Calculated properties

Within HSE12s, Ni1 P1 S1 (100) (space group Pca2_1, no. 29) (10.9 Å thick layer) is found to have a work function of 5.44 eV.
B2 U1 (20-21) (space group P6/mmm, no. 191) was studied in r²SCAN, where its work function equals 3.30 eV. In the lab, B2 U1 (P6/mmm) shows a work function of 3.3 eV (extrapolated to 0 K from linear high-temperature dependence).
Within r²SCAN, Fe3 Ni1 Zr2 (10-12) (space group P6_3/mmc, no. 194) is found to have a work function of 3.62 eV.
Within PBEsol, Ga1 La2 Ni2 (110) (space group Cmmm, no. 65) (11.3 Å thick layer) is found to have a work function of 2.55 eV.
Within PBEsol, Bi1 Ir1 S1 (100) (space group Pca2_1, no. 29) (9.2 Å thick layer) is found to have a work function of 4.63 eV.
Ag8 In2 Mg1 (110) (space group C2/m, no. 12) (8.1 Å thick layer) was studied in MS-PBEl, where its work function equals 3.97 eV.
As2 Ba1 Cu1 Ni1 (101) (space group I-4m2, no. 119) (terminated by a half layer of Ba, with Ni beneath) was studied in r²SCAN, where its work function equals 2.63 eV.
Cu2 Ge1 Se4 Zn1 (102) (space group I-4, no. 82) (Cu2 Ge1 Se4 Zn1-terminated, with Cu2 Ge1 Se4 Zn1 beneath) was studied in r²SCAN, where its work function equals 5.33 eV.
The (100) surface of BaRuP (space group P4/nmm) (4.0 Å film) was studied in HSE06, where its work function equals 3.46 eV.
Within r²SCAN, hexagonal MnPtGa (10-12) (space group P6_3/mmc, no. 194) is found to have a work function of 4.53 eV.
Within r²SCAN, P1 Pt5 Zn1 (100) (space group P4/mmm, no. 123) (Pt3P-terminated, with Pt2Zn beneath) is found to have a work function of 5.38 eV.
Within r²SCAN, the (113) surface of Pt4Si (space group P4/nmm) (ending in 2 Pt over Si) is found to have a work function of 5.49 eV.